First-principles data

[r2SCAN] BaSbAsO₆ in P312: cell volume V (9 atoms) = 132.6 Å³
[rev-vdW-DF2] ZrPt2S2Se4 in Cm: cell volume V = 390.0 Å³, number of formula units Z = 2
[r2SCAN] Li2TeCl6 in P-31m: cell volume V = 203.0 Å³, number of formula units Z = 1
[MACE-MPA-0 (machine-learned potential)] HfSiO₄ in C2: cell volume V (Z = 4) = 465.9 Å³
[SevenNet-l3i5 (machine-learned potential)] BaY₂S₃ in C2/m: cell volume V = 292.6 Å³, number of atoms in the cell = 12, volume per atom = 24.39 Å³
[HSE06] NiSeO₄ in Cmcm (remark: not the ground state): cell volume V = 284.6 Å³, number of formula units Z = 4, volume per atom = 11.86 Å³
[r2SCAN+rVV10] C₁₁H₂₄N₂O₄ in P1: cell volume V = 314.5 Å³, number of formula units Z = 1, volume per atom = 7.670 Å³
[r2SCAN] YGe64 in P-43m: cell volume V = 1502 Å³, number of formula units Z = 1
[HISS] Pb4SnSe2Te3 in R3m: cell volume V (hexagonal axes) = 957.6 Å³, number of atoms in the cell = 30
[AM05] Au5In in P-62m: cell volume V (Z = 1) = 106.2 Å³, volume per atom = 17.71 Å³
[PET-OMat-S (machine-learned potential)] LiMg2 in P-6m2: cell volume V = 129.4 Å³, number of atoms in the cell = 6
[BEEF-vdW] Rb2GeClBr3 in Immm: cell volume V (14 atoms) = 525.1 Å³
[r2SCAN] Fe2P-type Pt2Ge in P-62m: cell volume V = 139.3 Å³, number of atoms in the cell = 9
[PBEsol] HfZr₃GeO₁₀ in R3m: cell volume V (hexagonal axes) = 470.4 Å³, number of formula units Z = 3
[PBEsol] B₅P₃Sb₂ in R3m: cell volume V (hexagonal axes) = 420.8 Å³, number of formula units Z = 3
[PBEsol] LiCrO₂ in Cmcm: cell volume V (16 atoms) = 138.7 Å³, volume per atom = 8.671 Å³
[r2SCAN] SrGe₃Si₄ in Cm: cell volume V = 1702 Å³, number of atoms in the cell = 80
[r2SCAN] A15 Ta₃Sn: cell volume V = 148.8 Å³, number of formula units Z = 2
[r2SCAN] Ge₅Si₂C in Cmm2: cell volume V (Z = 2) = 301.8 Å³
[r2SCAN] PbCe2ThGe4O16 in P1: cell volume V = 301.9 Å³, number of formula units Z = 1
[r2SCAN] LiAl₃O₄(OH)₂ in R3m: cell volume V (hexagonal axes, 36 atoms) = 279.0 Å³, volume per atom = 7.750 Å³
[PBEsol] MgCu4Sn-type MgYNi₄: cell volume V (Z = 4) = 329.2 Å³
[r2SCAN+rVV10] KYTe2 in R-3m: cell volume V (hexagonal axes, Z = 3) = 419.4 Å³, volume per atom = 34.95 Å³
[r2SCAN] CsAsBr4 in Cmmm: cell volume V (Z = 2) = 488.6 Å³, volume per atom = 40.72 Å³